Computed values

Calculations on a 2D sheet of Sb2S3 (Pnma) (2 layers thick) with LDA yield an energy of cleavage of 0.5 J/m2.
With r2SCAN, we obtain for NaMn2O4 (C2/m) an atomic volume of 10 Å³ per atom.
Calculations on KTl2CrO4 (Imm2) with r2SCAN+U yield a net magnetization of 0.1 μ_B/atom.
Calculations on SrGaSiH (P3m1) with r2SCAN yield a ΔH_f of -0.5 eV atom⁻¹.
With rev-vdW-DF2, we obtain for BN (P-6m2) a ΔH_f of -1.4 eV atom⁻¹. When BN (hexagonal (h-BN), P63/mmc) is measured, the formation enthalpy is -250.91 kJ/mol (298 K).
With PBEsol, we obtain for C15 ScAl2 (Fd-3m) a K_0 of 93 GPa.
Calculations on Ca2Co2GaSi3 (Amm2) with r2SCAN yield a ΔH_f of -0.5 eV atom⁻¹.
Calculations on LiBO2 (P21) with r2SCAN+rVV10 yield a ρ of 2.28 g/cm3, a signed distance to the hull of all other phases (positive above) of 38 meV/atom and a cohesion energy of 5.97 eV atom⁻¹. Experimentally, LiBO2 (phase not stated) has a density of 2.18 g/cm³ (298 K, monoclinic).
With r2SCAN+rVV10, we obtain for Te3Cl2 (P21/c) a ΔH_f of -0.4 eV atom⁻¹. Experimentally, it has a formation enthalpy of -154.14 kJ/mol (298.15 K, e.m.f.).
With PBEsol, we obtain for HgZn3Se2Te2 (Pmm2) ((001) plane strained biaxially by -1%) a strain energy per atom of 1.244 meV/atom and an average in-plane stress (σ_xx + σ_yy)/2 (tensile > 0) of -0.645 GPa.
Calculations on Pt4Al5Si3 (P-43m) with PBEsol yield a ΔH_f of -0.8 eV atom⁻¹.
With PBEsol, we obtain for B1 CdO (external pressure of 8 GPa) (remark: doubtful) a density of electronic states g(E) within roughly 0.2 eV on either side of the Fermi level of 0.040 states/eV per atom.
With r2SCAN+D4, we obtain for Zn2(TeO3)Cl2 (Pccn) an E_exf per unit area of 17.6 meV/Å².
With PBEsol, we obtain for Ti2RhCu (P4mm) a calculated bandgap energy of 0.0 eV.
Calculations on CaMg3In4 (P4/mmm) (wavelength: 633, thickness: 10) with PBEsol, from the optical spectrum yield a ħω_p (Drude) of 6.83 eV.
Calculations on Mg2Al2PbC2 (P-3m1) with r2SCAN+rVV10 yield an atomic volume of 15 Å³ per atom.